{"formula": "orthorhombic ReTiPb2O6", "sg": "Imma", "xc": "r2SCAN+U", "density [g/cm³]": 8.92}
{"formula": "tetragonal Ca2Sb", "sg": "I4/mmm", "xc": "PBEsol", "density [g/cm³]": 3.643, "mean distance to the nearest neighbour [Å]": 3.172, "lattice constant a [Å]": 4.716, "lattice constant c [Å]": 16.56, "mean distance from the Sb site to its 9 nearest neighbours [Å]": 3.305, "experiment": "a = 4.67 Å (X-ray diffraction); Ca2Sb (I4mm): density = 3.65 g/cm³ (single crystal)"}